Within PET-OMat-S+D3(BJ) (machine-learned potential), trigonal magnesium orthogermanate (P-3m1, no. 164) is found to have a unit cell volume (14 atoms) of 155.0 Å³.
tetragonal ordered MgSn0.5Si0.5N2 (I-4, no. 82) was studied in PBEsol+D3, where its conventional cell volume equals 196.2 Å³ and its number of atoms in the cell equals 16.
Within r2SCAN+rVV10, SrUSn2S6 (R3) is found to have a unit-cell volume (hexagonal axes, 30 atoms) of 798.3 Å³.
Within PET-OMAD-S (machine-learned potential), rhombohedral In2Ga4AlP7 (R3m, no. 160) is found to have a unit cell volume (hexagonal axes) of 908.8 Å³ and a number of formula units Z of 3.
tetragonal KLaSn2O6 (P4/mmm, no. 123) was studied in SCAN, where its unit cell volume equals 133.4 Å³ and its number of formula units Z equals 1.
TiAg5Hg (P2/m) was studied in r2SCAN meta-GGA, where its unit cell volume (70 atoms) equals 1239 Å³.
rock-salt sodium bromide (Fm-3m, no. 225) was studied in DFT (PBEsol), where its conventional cell volume (Z = 4) equals 209.0 Å³.
rhombohedral Sc3N2 (R-3m, no. 166) was studied in PET-OMat-S (machine-learned potential), where its conventional cell volume (hexagonal axes, 15 atoms) equals 215.7 Å³ and its volume per atom equals 14.38 Å³.